Simulation summary

We ran r²SCAN on zinc tellurite (ZnTeO₃) (Pbca) and found that its Zn-projected mean phonon frequency is 173 cm-1, its Te-projected mean phonon frequency is 183 cm-1 and its O-projected mean phonon frequency is 421 cm-1.
When TlPdF₃ (Pm-3m) is calculated with r²SCAN, the Tl-projected mean phonon frequency is 40 cm-1, the Pd-projected mean phonon frequency is 174 cm-1 and the F-projected mean phonon frequency is 217 cm-1.
When molysite (FeCl3) (R-3) is calculated with r2SCAN+U+rVV10, the Fe-projected mean phonon frequency is 187 cm-1 and the Cl-projected mean phonon frequency is 187 cm-1.
When NaTl₂MoF₆ (Fm-3m) is calculated with r2SCAN+U, the Na-projected mean phonon frequency is 225 cm-1, the Tl-projected mean phonon frequency is 40 cm-1, the Mo-projected mean phonon frequency is 229 cm-1 and the F-projected mean phonon frequency is 233 cm-1.
When CaRuF₆ (P312) is calculated with r²SCAN, the Ca-projected mean phonon frequency is 217 cm-1, the Ru-projected mean phonon frequency is 271 cm-1 and the F-projected mean phonon frequency is 290 cm-1.
We ran r²SCAN on silver indium disulfide (AgInS₂) (R-3m) and found that its Ag-projected mean phonon frequency is 79 cm-1, its In-projected mean phonon frequency is 118 cm-1 and its S-projected mean phonon frequency is 256 cm-1.
When K₄CdBr₆ (R-3c) is calculated with r2SCAN+rVV10, the K-projected mean phonon frequency is 104 cm-1, the Cd-projected mean phonon frequency is 97 cm-1 and the Br-projected mean phonon frequency is 87 cm-1.
We ran r2SCAN+U on VSb(PO₄)₂ (P2₁/m) and found that its V-projected mean phonon frequency is 291 cm-1, its Sb-projected mean phonon frequency is 145 cm-1, its P-projected mean phonon frequency is 633 cm-1 and its O-projected mean phonon frequency is 504 cm-1.